| compound | space group | functional | remark | result |
|---|---|---|---|---|
| AsTe2 | P21/c | r2SCAN+rVV10 | - | cell volume V 371.9 Å³; number of formula units Z 4 |
| Fr2NaYbI6 | Fm-3m | r2SCAN+rVV10 | - | cell volume V 1766 Å³; number of formula units Z 4 |
| Cu3VO4 | C2/c | r²SCAN | - | unit-cell volume 366.1 Å³; number of formula units Z 4 |
| InGa2N2As | Imm2 | r²SCAN | - | cell volume V 191.6 Å³; number of formula units Z 2 |
| TiSiC2 | Cm | MACE-MPA-0 (machine-learned potential) | - | conventional cell volume 657.4 Å³; number of atoms in the cell 56; volume per atom 11.74 Å³ |
| HgTeSe2 | C2/m | LDA | doubtful: it relaxed to a cell whose proportions differ from the given one's by over 8% | cell volume V (Z = 2) 204.9 Å³; volume per atom 25.61 Å³ |
| ZrNb4VN6 | P3m1 | GGA-PBEsol | - | unit cell volume (Z = 1) 124.3 Å³; volume per atom 10.35 Å³ |
| HfTaAl2 | I4/mmm | r²SCAN | - | volume of the unit cell (8 atoms) 139.8 Å³ |
| YbPt5 | Cm | SevenNet-l3i5 (machine-learned potential) | - | volume of the unit cell 211.1 Å³; number of formula units Z 2 |
| RaPdBr6 | R-3m | r²SCAN | - | volume of the unit cell (hexagonal axes, Z = 3) 759.5 Å³ |
| Mo3O5 | P21/c | r2SCAN+U | - | cell volume V (64 atoms) 755.2 Å³ |
| Cr3MnSe4 | P2/m | GGA-PBEsol | not the ground state | conventional cell volume 138.5 Å³; number of atoms in the cell 8 |
| Ge2Pb7C | R3m | HSEsol | - | volume of the conventional unit cell (hexagonal axes, 30 atoms) 944.9 Å³ |
| Nb3TiN3 | Immm | r2SCAN+rVV10 | - | unit cell volume 161.6 Å³; number of formula units Z 2 |
| Li3PSe3S | Cm | SevenNet-0+D3(BJ) (machine-learned potential) | - | cell volume (16 atoms) 334.8 Å³ |
| Cs2Fe5O9 | P-3m1 | r2SCAN+rVV10 | - | volume of the conventional unit cell (16 atoms) 219.0 Å³ |
| AlB2-type HfB2 | P6/mmm | PW91 | - | cell volume V 29.96 Å³; number of atoms in the cell 3 |
| Hg3S2Te | P3m1 | Stillinger-Weber (force field) | - | unit cell volume 165.5 Å³; number of atoms in the cell 6 |
| ordered Ba0.75Sr0.25SnO2 | P1 | SevenNet-l3i5+D3(BJ) (machine-learned potential) | - | conventional cell volume 307.4 Å³; number of atoms in the cell 16 |
| AuPTe2 | Pm | r2SCAN+D3(BJ) | - | unit cell volume 113.9 Å³; number of formula units Z 1 |
| CaY2MgAu4 | R-3m | r²SCAN | - | unit cell volume (hexagonal axes, Z = 3) 521.5 Å³ |
| BaHfN2 | P4/nmm | PET-OMAD-S (machine-learned potential) | - | conventional cell volume (Z = 2) 140.4 Å³ |
| TaWN2 | P-6m2 | GGA-PBEsol | - | volume of the unit cell (Z = 1) 41.45 Å³; volume per atom 10.36 Å³ |
| GaAlAs2 | Imm2 | r2SCAN+D3(BJ) | - | unit cell volume 293.1 Å³; number of formula units Z 4; volume per atom 18.32 Å³ |